Simulation summary

In3Te4 in R-3m, -0.5% biaxial strain in the (0001) plane by LDA -> electronic density of states near the Fermi level (within about 0.2 eV) 0.239 states/eV per atom, E(ε) − E(0) 0.276 meV atom⁻¹, average in-plane stress (tensile positive) -0.385 GPa
Nb2Ru4Mo3 in P-3m1, no. 164 by PBEsol -> electronic density of states near the Fermi level (within about 0.2 eV) 1.050 states/eV per atom, Hill-averaged shear modulus G_H 79.29 GPa, Hill-averaged Young's modulus 215.3 GPa, C11 363.3 GPa, C12 206.6 GPa, C13 192.9 GPa
VPd2Zn in P4/mmm, no. 123, at the lattice parameters of VPd2Au by HSE06 -> electronic density of states near the Fermi level (within about 0.2 eV) 0.394 states/eV per atom, avg. Fermi velocity v_F 5.782 10⁵ m/s
BaSr2Ga2Si2, (010)-oriented film, thickness: approx. 12 Å, indexing: ordered cell, substitution: Ca for outermost Ba by r2SCAN -> electronic density of states near the Fermi level (within about 0.2 eV) 0.439 states/eV per atom